{"compound": "Zr3SiO8", "space_group": "I-42m, tetragonal", "method": "r²SCAN", "ratio of bulk to shear moduli (K/G)": 5.69, "longitudinal acoustic velocity [km/s]": 7.13, "transverse wave speed cT [km/s]": 2.69, "vm [km/s]": 3.05, "T_Debye [K]": 412, "minimum lattice thermal conductivity [W/(m K)]": 1.4}
{"compound": "NaScSeS", "space_group": "R3m, rhombohedral", "method": "r²SCAN", "ratio of bulk to shear moduli (K/G)": 1.48, "longitudinal acoustic velocity [km/s]": 5.34, "transverse wave speed cT [km/s]": 3.18, "vm [km/s]": 3.52, "T_Debye [K]": 377, "minimum lattice thermal conductivity [W/(m K)]": 0.84}
{"compound": "ZnTiW(PO4)3", "space_group": "R3c, rhombohedral", "method": "r²SCAN+U", "ratio of bulk to shear moduli (K/G)": 3.65, "longitudinal acoustic velocity [km/s]": 6.60, "transverse wave speed cT [km/s]": 2.96, "vm [km/s]": 3.34, "T_Debye [K]": 427, "minimum lattice thermal conductivity [W/(m K)]": 1.3}
{"compound": "Gd3(BO3)2F3", "space_group": "C2/c, monoclinic", "method": "r²SCAN", "ratio of bulk to shear moduli (K/G)": 2.43, "longitudinal acoustic velocity [km/s]": 5.66, "transverse wave speed cT [km/s]": 2.92, "vm [km/s]": 3.27, "T_Debye [K]": 430, "minimum lattice thermal conductivity [W/(m K)]": 1.2}
{"compound": "Sr3PtGa3", "space_group": "C2/m, monoclinic", "method": "r²SCAN", "remark": "metallic, and in good metals electrons carry most of the heat", "ratio of bulk to shear moduli (K/G)": 2.30, "longitudinal acoustic velocity [km/s]": 3.37, "transverse wave speed cT [km/s]": 1.77, "vm [km/s]": 1.98, "T_Debye [K]": 195, "minimum lattice thermal conductivity [W/(m K)]": 0.42}
{"compound": "Co(BF4)2", "space_group": "C2/c", "method": "r²SCAN+U+rVV10", "ratio of bulk to shear moduli (K/G)": 1.52, "longitudinal acoustic velocity [km/s]": 2.93, "transverse wave speed cT [km/s]": 1.73, "vm [km/s]": 1.92, "T_Debye [K]": 255, "minimum lattice thermal conductivity [W/(m K)]": 0.71}
{"compound": "Ge2TeS2", "space_group": "Cc", "method": "r²SCAN+rVV10", "ratio of bulk to shear moduli (K/G)": 1.58, "longitudinal acoustic velocity [km/s]": 1.98, "transverse wave speed cT [km/s]": 1.16, "vm [km/s]": 1.29, "T_Debye [K]": 120, "minimum lattice thermal conductivity [W/(m K)]": 0.24}
{"compound": "EuPd3S4", "space_group": "Pm-3n, cubic", "method": "r²SCAN", "remark": "metallic, and in good metals electrons carry most of the heat", "ratio of bulk to shear moduli (K/G)": 2.82, "longitudinal acoustic velocity [km/s]": 4.87, "transverse wave speed cT [km/s]": 2.39, "vm [km/s]": 2.68, "T_Debye [K]": 300, "minimum lattice thermal conductivity [W/(m K)]": 0.76}
{"compound": "YCu2In", "space_group": "P63/mmc", "method": "r²SCAN", "remark": "metallic, and in good metals electrons carry most of the heat", "ratio of bulk to shear moduli (K/G)": 2.19, "longitudinal acoustic velocity [km/s]": 4.47, "transverse wave speed cT [km/s]": 2.38, "vm [km/s]": 2.66, "T_Debye [K]": 299, "minimum lattice thermal conductivity [W/(m K)]": 0.73}
{"compound": "LiVO2", "space_group": "C2/m, monoclinic", "method": "r²SCAN+U", "ratio of bulk to shear moduli (K/G)": 1.58, "longitudinal acoustic velocity [km/s]": 7.56, "transverse wave speed cT [km/s]": 4.43, "vm [km/s]": 4.91, "T_Debye [K]": 705, "minimum lattice thermal conductivity [W/(m K)]": 2.1}
{"compound": "ZrNbSi", "space_group": "P4/nmm, tetragonal", "method": "r²SCAN", "remark": "metallic, and in good metals electrons carry most of the heat", "ratio of bulk to shear moduli (K/G)": 2.90, "longitudinal acoustic velocity [km/s]": 5.97, "transverse wave speed cT [km/s]": 2.91, "vm [km/s]": 3.26, "T_Debye [K]": 370, "minimum lattice thermal conductivity [W/(m K)]": 0.95}
{"compound": "NH4Li(NH3)4PNH2S3·NH3", "space_group": "P-1", "method": "r²SCAN+rVV10", "ratio of bulk to shear moduli (K/G)": 2.02, "longitudinal acoustic velocity [km/s]": 4.28, "transverse wave speed cT [km/s]": 2.34, "vm [km/s]": 2.61, "T_Debye [K]": 368, "minimum lattice thermal conductivity [W/(m K)]": 1.1}
{"compound": "BaZnAlF7", "space_group": "P2_1/c, monoclinic", "method": "r²SCAN", "ratio of bulk to shear moduli (K/G)": 2.39, "longitudinal acoustic velocity [km/s]": 4.82, "transverse wave speed cT [km/s]": 2.50, "vm [km/s]": 2.79, "T_Debye [K]": 357, "minimum lattice thermal conductivity [W/(m K)]": 1.0}
{"compound": "CdAl2Cl8", "space_group": "Pc, monoclinic", "method": "r²SCAN+rVV10", "ratio of bulk to shear moduli (K/G)": 1.89, "longitudinal acoustic velocity [km/s]": 3.02, "transverse wave speed cT [km/s]": 1.68, "vm [km/s]": 1.87, "T_Debye [K]": 188, "minimum lattice thermal conductivity [W/(m K)]": 0.40}
{"compound": "Ba2PtAs2", "space_group": "C2/m, monoclinic", "method": "r²SCAN+rVV10", "remark": "metallic, and in good metals electrons carry most of the heat", "ratio of bulk to shear moduli (K/G)": 1.93, "longitudinal acoustic velocity [km/s]": 3.58, "transverse wave speed cT [km/s]": 1.98, "vm [km/s]": 2.21, "T_Debye [K]": 215, "minimum lattice thermal conductivity [W/(m K)]": 0.45}
{"compound": "TbAl3", "space_group": "R-3m", "method": "r²SCAN", "remark": "metallic, and in good metals electrons carry most of the heat", "ratio of bulk to shear moduli (K/G)": 1.38, "longitudinal acoustic velocity [km/s]": 5.43, "transverse wave speed cT [km/s]": 3.30, "vm [km/s]": 3.64, "T_Debye [K]": 403, "minimum lattice thermal conductivity [W/(m K)]": 0.93}
{"compound": "Pt2ZnGa3", "space_group": "Pmc2_1, orthorhombic", "method": "r²SCAN", "remark": "metallic, and in good metals electrons carry most of the heat", "ratio of bulk to shear moduli (K/G)": 2.80, "longitudinal acoustic velocity [km/s]": 4.14, "transverse wave speed cT [km/s]": 2.03, "vm [km/s]": 2.28, "T_Debye [K]": 273, "minimum lattice thermal conductivity [W/(m K)]": 0.74}
{"compound": "LiPbPO4", "space_group": "Pna2_1, orthorhombic", "method": "r²SCAN", "ratio of bulk to shear moduli (K/G)": 1.64, "longitudinal acoustic velocity [km/s]": 4.04, "transverse wave speed cT [km/s]": 2.35, "vm [km/s]": 2.60, "T_Debye [K]": 328, "minimum lattice thermal conductivity [W/(m K)]": 0.87}
{"compound": "Sc8AsP3Te4", "space_group": "R-3m, rhombohedral", "method": "r²SCAN", "remark": "metallic, and in good metals electrons carry most of the heat", "ratio of bulk to shear moduli (K/G)": 1.48, "longitudinal acoustic velocity [km/s]": 5.67, "transverse wave speed cT [km/s]": 3.38, "vm [km/s]": 3.74, "T_Debye [K]": 397, "minimum lattice thermal conductivity [W/(m K)]": 0.88}
{"compound": "WNi", "space_group": "P2_1/m, monoclinic", "method": "r²SCAN", "remark": "metallic, and in good metals electrons carry most of the heat", "ratio of bulk to shear moduli (K/G)": 3.33, "longitudinal acoustic velocity [km/s]": 5.06, "transverse wave speed cT [km/s]": 2.35, "vm [km/s]": 2.64, "T_Debye [K]": 334, "minimum lattice thermal conductivity [W/(m K)]": 0.98}
{"compound": "La2MgNi4Ge3", "space_group": "P-4m2, tetragonal", "method": "r²SCAN", "remark": "metallic, and in good metals electrons carry most of the heat", "ratio of bulk to shear moduli (K/G)": 2.92, "longitudinal acoustic velocity [km/s]": 4.68, "transverse wave speed cT [km/s]": 2.27, "vm [km/s]": 2.55, "T_Debye [K]": 293, "minimum lattice thermal conductivity [W/(m K)]": 0.76}
{"compound": "CuZnO(AsO4)", "space_group": "Pnnm", "method": "r²SCAN", "ratio of bulk to shear moduli (K/G)": 2.20, "longitudinal acoustic velocity [km/s]": 5.19, "transverse wave speed cT [km/s]": 2.76, "vm [km/s]": 3.09, "T_Debye [K]": 388, "minimum lattice thermal conductivity [W/(m K)]": 1.1}
{"compound": "Ba2Mo3O10", "space_group": "C2/m", "method": "r²SCAN+U", "ratio of bulk to shear moduli (K/G)": 1.88, "longitudinal acoustic velocity [km/s]": 5.50, "transverse wave speed cT [km/s]": 3.07, "vm [km/s]": 3.41, "T_Debye [K]": 426, "minimum lattice thermal conductivity [W/(m K)]": 1.1}
{"compound": "CoRhPd", "space_group": "Cmcm, orthorhombic", "method": "r²SCAN", "remark": "metallic, and in good metals electrons carry most of the heat", "ratio of bulk to shear moduli (K/G)": 2.47, "longitudinal acoustic velocity [km/s]": 5.38, "transverse wave speed cT [km/s]": 2.76, "vm [km/s]": 3.09, "T_Debye [K]": 387, "minimum lattice thermal conductivity [W/(m K)]": 1.1}
{"compound": "Ti2CoSi2", "space_group": "P4/mbm, tetragonal", "method": "r²SCAN", "remark": "metallic, and in good metals electrons carry most of the heat", "ratio of bulk to shear moduli (K/G)": 1.44, "longitudinal acoustic velocity [km/s]": 8.13, "transverse wave speed cT [km/s]": 4.88, "vm [km/s]": 5.40, "T_Debye [K]": 674, "minimum lattice thermal conductivity [W/(m K)]": 1.7}
{"compound": "Au3Zn4", "space_group": "Immm, orthorhombic", "method": "r²SCAN", "remark": "metallic, and in good metals electrons carry most of the heat", "ratio of bulk to shear moduli (K/G)": 6.17, "longitudinal acoustic velocity [km/s]": 3.39, "transverse wave speed cT [km/s]": 1.24, "vm [km/s]": 1.41, "T_Debye [K]": 168, "minimum lattice thermal conductivity [W/(m K)]": 0.52}
{"compound": "Ti2IrIn", "space_group": "P4/mmm, tetragonal", "method": "r²SCAN", "remark": "metallic, and in good metals electrons carry most of the heat", "ratio of bulk to shear moduli (K/G)": 1.69, "longitudinal acoustic velocity [km/s]": 5.09, "transverse wave speed cT [km/s]": 2.92, "vm [km/s]": 3.25, "T_Debye [K]": 375, "minimum lattice thermal conductivity [W/(m K)]": 0.92}
{"compound": "C8H16Mn3N6O16", "space_group": "P-1, triclinic", "method": "r²SCAN+U+rVV10", "ratio of bulk to shear moduli (K/G)": 2.66, "longitudinal acoustic velocity [km/s]": 4.80, "transverse wave speed cT [km/s]": 2.40, "vm [km/s]": 2.69, "T_Debye [K]": 376, "minimum lattice thermal conductivity [W/(m K)]": 1.2}
{"compound": "ordered Ba0.8Sr0.2Te", "space_group": "R-3m, rhombohedral", "method": "r²SCAN+rVV10", "ratio of bulk to shear moduli (K/G)": 1.72, "longitudinal acoustic velocity [km/s]": 3.41, "transverse wave speed cT [km/s]": 1.95, "vm [km/s]": 2.17, "T_Debye [K]": 186, "minimum lattice thermal conductivity [W/(m K)]": 0.34}
{"compound": "MgMoRu2", "space_group": "Fm-3m, cubic", "method": "r²SCAN", "remark": "metallic, and in good metals electrons carry most of the heat", "ratio of bulk to shear moduli (K/G)": 2.09, "longitudinal acoustic velocity [km/s]": 6.38, "transverse wave speed cT [km/s]": 3.44, "vm [km/s]": 3.84, "T_Debye [K]": 470, "minimum lattice thermal conductivity [W/(m K)]": 1.2}
{"compound": "Ca3YTe4", "space_group": "Cmmm, orthorhombic", "method": "r²SCAN+rVV10", "remark": "metallic, and in good metals electrons carry most of the heat", "ratio of bulk to shear moduli (K/G)": 1.59, "longitudinal acoustic velocity [km/s]": 4.25, "transverse wave speed cT [km/s]": 2.49, "vm [km/s]": 2.76, "T_Debye [K]": 262, "minimum lattice thermal conductivity [W/(m K)]": 0.52}
{"compound": "BiTaS4", "space_group": "C2/m, monoclinic", "method": "r²SCAN+rVV10", "remark": "metallic, and in good metals electrons carry most of the heat", "ratio of bulk to shear moduli (K/G)": 1.44, "longitudinal acoustic velocity [km/s]": 3.36, "transverse wave speed cT [km/s]": 2.02, "vm [km/s]": 2.23, "T_Debye [K]": 232, "minimum lattice thermal conductivity [W/(m K)]": 0.50}